First-principles data

Task: estimate the r2SCAN+rVV10 result for the C18H10N4O4Zn(01-1) surface (#2) (outermost layer a half-occupied layer of C, subsurface H).
Answer: surface energy 0.21 J/m²

Task: estimate the r²SCAN result for the Ni7GeN(001) surface (#51).
Answer: surface energy 0.42 J/m²

Task: estimate the LDA result for the intermetallic Sc3Ag4Al4(103) surface (#71).
Answer: surface energy 1.45 J/m²

Q: What does MEAM (force field) give for the intermetallic Pd8Cu3(001) surface (#12) (9.4 Å film)?
A: The surface energy is 1.76 J/m².

Task: estimate the r2SCAN+rVV10 result for the CuPS(010) surface (#62) (5.3 Å film).
Answer: surface energy 0.64 J/m²

Task: estimate the r²SCAN result for the double perovskite Ca2InNbO6(010) surface (outermost layer O, subsurface O).
Answer: surface energy 1.41 J/m²

Task: estimate the r²SCAN result for the (100) surface of WPd7 (Fm-3m).
Answer: surface energy 1.81 J/m²

Task: estimate the r²SCAN result for the (21-31) surface of Hf6PtSb2 (hafnium platinum antimonide) (#189).
Answer: surface energy 1.84 J/m²

Q: What does r²SCAN give for the (20-21) surface of Hf5Al3N (P63/mcm)?
A: The surface energy is 2.17 J/m².

Task: estimate the r2SCAN+U result for the (01-15) surface of Ca4MnF10 (calcium manganese fluoride) (#166) (outermost layer 5 F, subsurface Ca4Mn).
Answer: surface energy 0.47 J/m²

Task: estimate the r2SCAN+rVV10 result for the ordered In0.8Ga0.2N(10-1) surface (#4).
Answer: surface energy 1.76 J/m²

Task: estimate the r²SCAN result for the (201) surface of LaF3 (lanthanum fluoride) (#62).
Answer: surface energy 0.72 J/m²